Computed values

Within DFT-r2SCAN, Y6SiAs2Se3 in C2/m is found to have an occupied As 4p band center relative to the Fermi level of -3.23 eV, a per-atom electron population of the occupied Se(4p) states of 4.7 and an occupied Se 4p band center relative to the Fermi level of -4.71 eV. Within r²SCAN+rVV10, AsLa5Sb4 in I4/mmm is found to have an occupied Sb 5p band center relative to the Fermi level of -1.62 eV, a per-atom electron population of the occupied As(4s) states of 1.6, an occupied As 4s band center relative to the Fermi level of -9.69 eV, a per-atom electron population of the occupied As(4p) states of 3.9 and an occupied As 4p band center relative to the Fermi level of -1.68 eV. Within DFT-r2SCAN, KNiPu2S4 in Cmcm is found to have an occupied Pu 5f band center relative to the Fermi level of -0.89 eV, a per-atom electron population of the occupied S(3p) states of 4.6 and an occupied S 3p band center relative to the Fermi level of -3.63 eV. Within r²SCAN+rVV10, In2Bi in Cmcm is found to have an occupied Bi 6p band center relative to the Fermi level of -2.84 eV. Within DFT-r2SCAN, C2PSSc4 in P-6m2 is found to have an occupied S 3p band center relative to the Fermi level of -3.42 eV. TlV3S5 in C2/m was studied in DFT-r2SCAN, where its occupied S 3p band center relative to the Fermi level equals -3.79 eV. B1 AsTh was studied in r²SCAN+rVV10, where its occupied As 4p band center relative to the Fermi level equals -3.22 eV. Within DFT-r2SCAN, GeS5Y5 in C2/m is found to have an occupied S 3p band center relative to the Fermi level of -4.34 eV.